| Compound | Symmetry | System | Functional | Remark | Result |
|---|---|---|---|---|---|
| Ru3PtNi2 | P3m1 | - | WC | - | average DOS within approximately ±0.2 eV of the Fermi level 1.305 states/eV per atom; spin polarization near EF -38.09 %; highest spin moment of any atom 0.613 μ_B |
| orthorhombic VMoSi2 | Pmm2, #25 | lattice fixed to that of TiMoSi2 | DFT-PBEsol | - | average DOS within approximately ±0.2 eV of the Fermi level 0.751 states/eV per atom; mean Fermi speed 4.075 10⁵ m/s; Drude ħω_p (rms average over x, y and z) 5.477 eV; orientationally averaged ρλ figure of merit 8.361 10⁻¹⁶ Ω m² |
| Fe2PtAl3 | P4/mmm | -2% uniaxial strain along [100] | SOGGA | - | average DOS within approximately ±0.2 eV of the Fermi level 0.694 states/eV per atom; spin polarization near EF -41.92 %; highest spin moment of any atom 0.287 μ_B; E(ε) − E(0) 1.763 meV/atom; uniaxial normal stress (compression negative) -2.611 GPa |
| monoclinic Pb2Hg3Se2Te3 | C2/m, #12 | - | DFT (r2SCAN) | - | average DOS within approximately ±0.2 eV of the Fermi level 0.125 states/eV per atom |
| tetragonal MgTaGe (100) | P4/nmm, #129 | 11.9 Å thick film | DFT (r2SCAN) | - | average DOS within approximately ±0.2 eV of the Fermi level 0.528 states/eV per atom |
| monoclinic Ag5Cu3 | C2/m, #12 | - | v2-sregTM | - | average DOS within approximately ±0.2 eV of the Fermi level 0.276 states/eV per atom |
| Mg5Zr4 | I4/mmm | - | hybrid DFT (HSE06) | - | average DOS within approximately ±0.2 eV of the Fermi level 0.460 states/eV per atom |
| rhombohedral TiSnPtSe6 | R3, #146 | lattice fixed to that of TiSnPtS6 | rev-vdW-DF2 | - | average DOS within approximately ±0.2 eV of the Fermi level 0.272 states/eV per atom |
| cubic SrNbF6 | Fm-3m, #225 | - | MS2 | doubtful: the average over energy may be far from the value at the Fermi level itself, and can even change the other way | average DOS within approximately ±0.2 eV of the Fermi level 1.819 states/eV per atom |
| MgZr6Sn | P-6m2 | - | DFT (r2SCAN) | - | average DOS within approximately ±0.2 eV of the Fermi level 0.697 states/eV per atom |
| tetragonal Zr2TiCu | P4/mmm, #123 | - | DFT-PBEsol | - | average DOS within approximately ±0.2 eV of the Fermi level 0.759 states/eV per atom; mean Fermi speed 2.882 10⁵ m/s; Voigt–Reuss–Hill shear modulus 46.17 GPa; Young's modulus E in the Hill approximation 122.5 GPa; C11 183.4 GPa; C12 64.38 GPa |
| orthorhombic ZrNiSi2 | Pmn21, #31 | - | BEEF-vdW | - | average DOS within approximately ±0.2 eV of the Fermi level 0.304 states/eV per atom |
| orthorhombic CuSn3O4 | Pmm2, #25 | - | optB88-vdW | - | average DOS within approximately ±0.2 eV of the Fermi level 0.236 states/eV per atom |
| TiW2CN2 | P3m1 | - | hybrid DFT (HSE06) | doubtful: the cells may be in different spin or electronic states, so their differences needn't come from the stated change | average DOS within approximately ±0.2 eV of the Fermi level 0.255 states/eV per atom |
| orthorhombic Mg3Rh2Cu | Cmmm, #65 | - | DFT (r2SCAN) | - | average DOS within approximately ±0.2 eV of the Fermi level 0.213 states/eV per atom |
| monoclinic Ir2O2F3 (001) | C2/c, #15 | 10.8 Å thick film | hybrid DFT (HSE06) | - | average DOS within approximately ±0.2 eV of the Fermi level 0.245 states/eV per atom |
| trigonal SnPd2Te3Se3 | P3m1, #156 | - | rev-vdW-DF2 | - | average DOS within approximately ±0.2 eV of the Fermi level 0.503 states/eV per atom |
| trigonal Ti3MoAl2 | P-3m1, #164 | - | vdW-DF-cx | - | average DOS within approximately ±0.2 eV of the Fermi level 0.456 states/eV per atom |
| MoCoNi2Si5 | Imm2 | - | SOGGA11 | - | average DOS within approximately ±0.2 eV of the Fermi level 0.631 states/eV per atom |
| tetragonal PtNi6Cu | P4/mmm, #123 | - | DFT (LDA) | - | average DOS within approximately ±0.2 eV of the Fermi level 1.523 states/eV per atom; spin polarization near EF -63.27 %; highest spin moment of any atom 0.556 μ_B |
| hexagonal PdCu6Ge | P-6m2, #187 | - | hybrid DFT (HSE06) | - | average DOS within approximately ±0.2 eV of the Fermi level 0.236 states/eV per atom |
| trigonal NaLiBe2Sb2 | P-3m1, #164 | lattice fixed to that of NaLiBe2As2 | r2SCAN+rVV10 | - | average DOS within approximately ±0.2 eV of the Fermi level 0.116 states/eV per atom |
| tetragonal Hf3Pd5 (110) | P4/mmm, #123 | 4.8 Å thick film | DFT-PBEsol | - | average DOS within approximately ±0.2 eV of the Fermi level 0.855 states/eV per atom |
| WC-type MoC | - | biaxially strained by +1% in the (10-10) plane | DFT (LDA) | - | average DOS within approximately ±0.2 eV of the Fermi level 0.209 states/eV per atom; mean Fermi speed 5.658 10⁵ m/s; E(ε) − E(0) 5.220 meV/atom; ⟨σ∥⟩ (tension positive) 8.274 GPa |